| compound | space group | functional | result |
|---|---|---|---|
| Y4Mg3Ag | P4/mmm | DFT (r2SCAN) | mean Bader atomic volume of yttrium 22.1 Å3; mean Bader atomic volume of magnesium 30.2 Å3; mean Bader atomic volume of silver 34.5 Å3 |
| LaPdGa3Ge | I4mm | DFT (r2SCAN) | mean Bader atomic volume of lanthanum 22.2 Å3; mean Bader atomic volume of palladium 20.9 Å3; mean Bader atomic volume of gallium 18.2 Å3; mean Bader atomic volume of germanium 23.4 Å3 |
| MnMo2Cl10 | P-1 | r2SCAN+U+rVV10 | mean Bader atomic volume of manganese 10.4 Å3; mean Bader atomic volume of molybdenum 12.8 Å3; mean Bader atomic volume of chlorine 28.3 Å3 |
| orthorhombic perovskite NdTiO₃ | - | r2SCAN+U | mean Bader atomic volume of neodymium 15.9 Å3; mean Bader atomic volume of titanium 7.8 Å3; mean Bader atomic volume of oxygen 12.7 Å3 |
| Cs₂CoAuI₆ | #69 | r2SCAN+U+rVV10 | mean Bader atomic volume of cesium 40.5 Å3; mean Bader atomic volume of cobalt 14.1 Å3; mean Bader atomic volume of gold 23.0 Å3; mean Bader atomic volume of iodine 45.5 Å3 |
| BaTm₂CoO₅ | #62 | r2SCAN+U | mean Bader atomic volume of barium 22.2 Å3; mean Bader atomic volume of thulium 11.9 Å3; mean Bader atomic volume of cobalt 9.5 Å3; mean Bader atomic volume of oxygen 12.8 Å3 |
| TiNb14Mo | Cmmm | DFT (r2SCAN) | mean Bader atomic volume of titanium 11.8 Å3; mean Bader atomic volume of niobium 18.0 Å3; mean Bader atomic volume of molybdenum 20.1 Å3 |
| CoRhNbO₆ | #102 | r2SCAN+U | mean Bader atomic volume of cobalt 7.1 Å3; mean Bader atomic volume of rhodium 10.8 Å3; mean Bader atomic volume of niobium 8.9 Å3; mean Bader atomic volume of oxygen 11.0 Å3 |
| Y₃Co₂Ni | #123 | DFT (r2SCAN) | mean Bader atomic volume of yttrium 15.7 Å3; mean Bader atomic volume of cobalt 23.0 Å3; mean Bader atomic volume of nickel 22.8 Å3 |
| AgCuIrF₆ | #102 | DFT (r2SCAN) | mean Bader atomic volume of silver 17.6 Å3; mean Bader atomic volume of copper 10.5 Å3; mean Bader atomic volume of iridium 13.9 Å3; mean Bader atomic volume of fluorine 13.2 Å3 |
| MnRu₆Ga₅ | #65 | DFT (r2SCAN) | mean Bader atomic volume of manganese 9.8 Å3; mean Bader atomic volume of ruthenium 16.1 Å3; mean Bader atomic volume of gallium 10.8 Å3 |
| KPbVO₅ | #15 | DFT (r2SCAN) | mean Bader atomic volume of potassium 18.4 Å3; mean Bader atomic volume of lead 14.1 Å3; mean Bader atomic volume of vanadium 7.6 Å3; mean Bader atomic volume of oxygen 16.3 Å3 |